Calculated properties

Within HSE06, Fe7Bi5O18 [C2, no. 5] is found to have a theoretical VBM–CBM gap of 2.7 eV.

Within r²SCAN, Zn4CdSe5 [R3m, no. 160] (at 300 K) is found to have a lattice thermal conductivity κL of an individual 100 nm crystallite along the a axis of 4.9 W/m-K, a phonon thermal conductivity in the b direction inside one 100 nm grain of 4.9 W/m-K and a κL along c in a single 100 nm grain of 2.1 W/m-K.

Within r²SCAN, CrNi9Al2 [P4/mmm] is found to have a saturation magnetization of 0.022 T and a spin polarisation at the Fermi level of 81 %.

ZnAuAg [Imm2, no. 44] was studied in r²SCAN, where its V/N equals 16 Å^3/atom.

Electrons in the conduction band of antiperovskite SnSr3O was studied in r2SCAN + spin-orbit coupling (remark: The undoped crystal's own electrons and holes change the coefficient by 10 μV/K or more up to 10¹⁹ per cm³ at 300 K, up to 10¹⁹ at 600 K and up to 10²⁰ at 900 K, and the second set's often at heavier doping and lower temperature too. Those values, of which some even have their sign reversed, hang on the gap, and on giving electrons and holes the same relaxation time. r2SCAN usually makes a gap too narrow. HSE06 gives these bands no gap), where its highest power factor normalised by the relaxation time at room temperature equals 3.8 ×10¹⁰ W/(m K² s), its highest power factor normalised by the relaxation time at 600 K equals 10 ×10¹⁰ W/(m K² s) and its highest power factor normalised by the relaxation time at 900 K equals 18 ×10¹⁰ W/(m K² s).

Within r2SCAN+U ΔSCF, scaled to measurement, calcium-ferrite-type Ga2CaO4 [Pnma, no. 62] is found to have an estimated energy of the first Ce³⁺ 4f–5d absorption band of 2.95 eV.

HfSc4N4 [C2/m, no. 12] was studied in r²SCAN, where its V/N equals 13 Å^3/atom.

Within HSE06, TiPr2O5 [Pnma, no. 62] (remark: 4f levels left out) is found to have a theoretical smallest direct band-gap energy Eg,dir of 5.28 eV.

Sc4Al3Si [Pmm2] was studied in r²SCAN, where its 11 component of the elastic stiffness tensor in Voigt notation equals 123 GPa, its 12 component of the elastic stiffness tensor in Voigt notation equals 75.5 GPa, its 13 component of the elastic stiffness tensor in Voigt notation equals 39.1 GPa, its 22 component of the elastic stiffness tensor in Voigt notation equals 96.7 GPa, its 23 component of the elastic stiffness tensor in Voigt notation equals 49.9 GPa and its 33 component of the elastic stiffness tensor in Voigt notation equals 180 GPa.

Within r²SCAN, Ti6C2O2N [C2/m, no. 12] is found to have an optical reflectivity R at 450 nm of 49 %, an optical reflectivity R at 550 nm of 57 %, an optical reflectivity R at 633 nm of 59 % and an optical reflectivity R at 650 nm of 60 %.

Within r²SCAN, CaBaGe [Pnma, no. 62] is found to have a theoretical VBM–CBM gap of 0.5 eV.

Within r2SCAN with HSE06 band edges, a nitrogen-on-oxygen substitution in MgZn2As2O8 [P2_1/c, no. 14] (site 4e at 0.21 0.57 0.14, in the growth that favours it most) (remark: further charges may be stable) is found to have a defect formation energy at the valence band maximum (q = 0) of 3.71 eV and a defect formation energy at the valence band maximum (q = -1) of 6.51 eV.

Within r2SCAN+rVV10 with HSE06 band edges, the cadmium self-interstitial in CdMgTe2 [Pmc2_1, no. 26] (in the growth that favours it most) (remark: further charges may be stable) is found to have a defect formation energy at the valence band maximum (q = +2) of -0.79 eV, a defect formation energy at the valence band maximum (q = +1) of 0.17 eV and a defect formation energy at the valence band maximum (q = 0) of 1.56 eV.

ZrHf3O8 [Amm2, no. 38] was studied in r²SCAN, where its length of lattice vector a equals 3.583 Å, its lattice parameter b equals 7.165 Å, its lattice parameter c equals 10.42 Å, its theoretical density equals 9.371 g/cm³, its average nearest-neighbor distance equals 2.062 Å and its minimum distance from Zr to its nearest neighbors equals 2.069 Å.

Within RPBE, paraelectric SbSI (remark: it relaxed far from the starting structure; from a calculation that gave no moduli) is found to have a C11 of 1.6 GPa, a C12 of 0.2 GPa, a C13 of 0.5 GPa, a C33 of 2.3 GPa, a C44 of 0.0 GPa and a C66 of -0.1 GPa.

Within r2SCAN+rVV10, Sr3Li4Sb4 [Immm, no. 71] is found to have a rigidity modulus of 29.7 GPa, a Young's modulus of 70.6 GPa, a Poisson ratio (ν) of 0.19, a theoretical density of 4.55 g/cm³, a B of 37.2 GPa and an elastic anisotropy index Aᵁ of 0.35. As measured, it has a density of 4.52 g/cm³ (single crystal, measured density).